{"compound": "trigonal ZrNb2MoS8", "space_group": "P3m1, #156", "method": "r²SCAN+D3(BJ)", "volume of the unit cell [Å³]": 238.6, "number of atoms in the cell": 12}
{"compound": "hexagonal CaAgSb", "space_group": "P63mc, #186", "method": "DFT (r2SCAN)", "volume of the unit cell [Å³]": 150.0, "number of formula units Z": 2, "volume per atom [Å³]": 25.00}
{"compound": "Ba3ZnON2", "space_group": "P4/mmm", "method": "DFT (r2SCAN)", "volume of the unit cell (7 atoms) [Å³]": 154.6, "volume per atom [Å³]": 22.09}
{"compound": "rhombohedral VMn2AlO6", "space_group": "R3, #146", "method": "DFT (PBE)", "remark": "not the ground state", "volume of the unit cell (hexagonal axes, 30 atoms) [Å³]": 299.0}
{"compound": "cubic Laves phase LuAl2", "space_group": "Fd-3m, #227", "method": "DFT (PBE)", "volume of the unit cell [Å³]": 467.0, "number of formula units Z": 8}
{"compound": "rhombohedral Ge3Te4", "space_group": "R-3m, #166", "method": "rVV10", "volume of the unit cell (hexagonal axes) [Å³]": 615.1, "number of formula units Z": 3}
{"compound": "trigonal IrCuAl3", "space_group": "P3m1, #156", "method": "DFT (PBEsol)", "volume of the unit cell (5 atoms) [Å³]": 75.98}
{"compound": "triclinic CoTa2F12·2H2O", "space_group": "P-1, #2", "method": "r²SCAN+rVV10", "volume of the unit cell [Å³]": 239.6, "number of atoms in the cell": 21}
{"compound": "orthorhombic Fe2In", "space_group": "Cmmm, #65", "method": "PET-OMat-S (machine-learned potential)", "remark": "not the ground state", "volume of the unit cell [Å³]": 89.61, "number of formula units Z": 2, "volume per atom [Å³]": 14.93}
{"compound": "tetragonal Fe4Co3Mn", "space_group": "I4/mmm, #139", "method": "MACE-MPA-0 (machine-learned potential)", "volume of the unit cell [Å³]": 185.2, "number of atoms in the cell": 16}
{"compound": "orthorhombic YPd", "space_group": "Cmcm, #63", "method": "vdW-DF", "volume of the unit cell [Å³]": 186.6, "number of formula units Z": 4}
{"compound": "Sr2Ag3Ge", "space_group": "Pmm2", "method": "DFT (r2SCAN)", "volume of the unit cell (Z = 1) [Å³]": 155.5}
{"compound": "orthorhombic Li4Ca2ThAs4", "space_group": "Immm, #71", "method": "DFT (r2SCAN)", "volume of the unit cell (Z = 2) [Å³]": 450.1}
{"compound": "BAl4As5", "space_group": "I-4", "method": "DFT (PBEsol)", "volume of the unit cell [Å³]": 413.8, "number of formula units Z": 2}
{"compound": "tetragonal Sr4BiAsO", "space_group": "I4mm, #107", "method": "r²SCAN+rVV10", "volume of the unit cell [Å³]": 413.0, "number of formula units Z": 2, "volume per atom [Å³]": 29.50}
{"compound": "trigonal Mg6Au2Pd", "space_group": "P-3m1, #164", "method": "rMS-RPBEl", "volume of the unit cell (Z = 1) [Å³]": 168.0}
{"compound": "rhombohedral LiYTi2O6", "space_group": "R3, #146", "method": "PET-MAD-S 1.6 (machine-learned potential)", "volume of the unit cell (hexagonal axes) [Å³]": 326.7, "number of formula units Z": 3}
{"compound": "orthorhombic ScTaGa2As2", "space_group": "F222, #22", "method": "DFT (PBEsol)", "volume of the unit cell [Å³]": 399.3, "number of atoms in the cell": 24}
{"compound": "NaCl-type VH", "method": "DFT (LDA)", "volume of the unit cell (8 atoms) [Å³]": 58.07}
{"compound": "CoNiBeSi", "space_group": "F-43m", "method": "DFT (r2SCAN)", "volume of the unit cell [Å³]": 155.4, "number of formula units Z": 4}
{"compound": "rhombohedral BaTiO3", "method": "PET-OMAD-S (machine-learned potential)", "volume of the unit cell (hexagonal axes, Z = 3) [Å³]": 191.7}
{"compound": "orthorhombic CaZn3O4", "space_group": "Amm2, #38", "method": "DFT (PBEsol)", "volume of the unit cell [Å³]": 217.7, "number of atoms in the cell": 16}
{"compound": "Sr2TiNbO6", "space_group": "Fm-3m", "method": "PET-OMat-S (machine-learned potential)", "volume of the unit cell [Å³]": 519.5, "number of formula units Z": 4}
{"compound": "orthorhombic OsSb2", "space_group": "Pnnm, #58", "method": "SevenNet-l3i5 (machine-learned potential)", "volume of the unit cell [Å³]": 132.0, "number of formula units Z": 2}